{"compound": "trigonal selenium", "method": "r²SCAN+rVV10", "cell volume [Å³]": 80.50, "number of atoms in the cell": 3, "volume per atom [Å³]": 26.83}
{"compound": "orthorhombic AuPtRhTi", "space_group": "Pmmm, #47", "method": "DFT (r2SCAN)", "unit-cell volume (4 atoms) [Å³]": 60.70}
{"compound": "tetragonal ScGeO", "space_group": "P4/nmm, #129", "method": "optB86b-vdW", "unit cell volume (6 atoms) [Å³]": 86.43, "volume per atom [Å³]": 14.41}
{"compound": "hexagonal Mn6ZrGe6", "space_group": "P6/mmm, #191", "method": "DFT (r2SCAN)", "cell volume V [Å³]": 183.8, "number of formula units Z": 1}
{"compound": "rhombohedral Sb3Te2", "space_group": "R-3m, #166", "method": "WC", "remark": "doubtful: it relaxed to a cell whose proportions differ from the given one's by over 8%", "cell volume V (hexagonal axes) [Å³]": 465.5, "number of atoms in the cell": 15, "volume per atom [Å³]": 31.03}
{"compound": "Ca3LaGe8", "space_group": "P-4m2", "method": "DFT (PBE)", "unit cell volume (12 atoms) [Å³]": 291.9}
{"compound": "AuHg2", "space_group": "I4/mcm", "method": "DFT (r2SCAN)", "unit-cell volume [Å³]": 269.8, "number of formula units Z": 4, "volume per atom [Å³]": 22.48}
{"compound": "CdP2", "space_group": "Pna21", "method": "SevenNet-l3i5 (machine-learned potential)", "cell volume [Å³]": 288.3, "number of formula units Z": 4, "volume per atom [Å³]": 24.02}
{"compound": "hexagonal W5B21", "space_group": "P63/m, #176", "method": "SCAN", "cell volume (52 atoms) [Å³]": 438.4}
{"compound": "AlPO4", "space_group": "I-4", "method": "DFT (PBE)", "unit cell volume [Å³]": 189.7, "number of atoms in the cell": 12, "volume per atom [Å³]": 15.81}
{"compound": "monoclinic Al3Ga3InP7", "space_group": "Cm, #8", "method": "GFN1-xTB (tight binding)", "volume of the conventional unit cell (Z = 2) [Å³]": 626.5}
{"compound": "AlB2-type holmium diboride", "method": "r²SCANh", "conventional cell volume [Å³]": 35.52, "number of formula units Z": 1}
{"compound": "KIrS2", "space_group": "R-3m", "method": "r²SCAN+D3(BJ)", "volume of the unit cell (hexagonal axes, Z = 3) [Å³]": 234.8}
{"compound": "tetragonal Nb5S2", "space_group": "I4/mmm, #139", "method": "r²SCAN+rVV10", "cell volume [Å³]": 240.0, "number of formula units Z": 2}
{"compound": "tetragonal RbCsH2I4", "space_group": "I422, #97", "method": "r²SCAN0+SOC", "volume of the unit cell [Å³]": 647.0, "number of formula units Z": 2}
{"compound": "orthorhombic BeCu2O3", "space_group": "Cmc21, #36", "method": "DFT (r2SCAN)", "conventional cell volume (Z = 4) [Å³]": 227.3}
{"compound": "trigonal Sn2Ag2YCa", "space_group": "P-3m1, #164", "method": "r²SCAN+D3(BJ)", "unit-cell volume [Å³]": 143.7, "number of atoms in the cell": 6}
{"compound": "orthorhombic InMgO2", "space_group": "Pmmn, #59", "method": "DFT (r2SCAN)", "cell volume (Z = 20) [Å³]": 1158}
{"compound": "rhombohedral InGeTe", "space_group": "R-3m, #166", "method": "r²SCAN+rVV10", "unit-cell volume (hexagonal axes) [Å³]": 559.8, "number of atoms in the cell": 18, "volume per atom [Å³]": 31.10}
{"compound": "monoclinic Al2ZnSe2S2", "space_group": "P2, #3", "method": "LDA+U", "volume of the conventional unit cell [Å³]": 146.6, "number of atoms in the cell": 7, "volume per atom [Å³]": 20.94}
{"compound": "tetragonal AgAu4", "space_group": "I4/m, #87", "method": "DFT (PBEsol)", "cell volume (10 atoms) [Å³]": 168.9}
{"compound": "MgLaNi2Ga2", "space_group": "P-3m1", "method": "SevenNet-l3i5 (machine-learned potential)", "unit-cell volume [Å³]": 109.6, "number of formula units Z": 1}
{"compound": "triclinic Sn2MgB2O8", "space_group": "P-1, #2", "method": "r²SCAN+rVV10", "unit-cell volume [Å³]": 275.6, "number of atoms in the cell": 26, "volume per atom [Å³]": 10.60}
{"compound": "tetragonal Ga2AgTa", "space_group": "P4/mmm, #123", "method": "MS2", "unit cell volume [Å³]": 63.19, "number of formula units Z": 1}
{"compound": "orthorhombic BiBa4P", "space_group": "Cmcm, #63", "method": "rev-vdW-DF2", "cell volume [Å³]": 1001, "number of atoms in the cell": 24}
{"compound": "rhombohedral gallium(III) sulfide", "space_group": "R-3c, #167", "method": "DFT (r2SCAN)", "conventional cell volume (hexagonal axes) [Å³]": 545.4, "number of atoms in the cell": 30}
{"compound": "Y3Au7Ga4", "space_group": "C2/m", "method": "DFT (r2SCAN)", "volume of the conventional unit cell (Z = 2) [Å³]": 543.5}
{"compound": "orthorhombic Hf2LuKSe6", "space_group": "Amm2, #38", "method": "DFT (PBE)", "unit cell volume (20 atoms) [Å³]": 577.5}
{"compound": "monoclinic KSb", "space_group": "P21/c, #14", "method": "r²SCAN+rVV10", "volume of the conventional unit cell [Å³]": 599.4, "number of atoms in the cell": 16}
{"compound": "monoclinic In2Ag2TeS3", "space_group": "C2, #5", "method": "r²SCAN+rVV10", "unit-cell volume [Å³]": 419.7, "number of atoms in the cell": 16, "volume per atom [Å³]": 26.23}
{"compound": "tetragonal SnIn2Cu5", "space_group": "I4/mmm, #139", "method": "DFT (r2SCAN)", "unit cell volume (Z = 2) [Å³]": 249.9}
{"compound": "monoclinic Pd2Ni2Hf3P4", "space_group": "Pm, #6", "method": "DFT (r2SCAN)", "unit cell volume [Å³]": 170.5, "number of formula units Z": 1}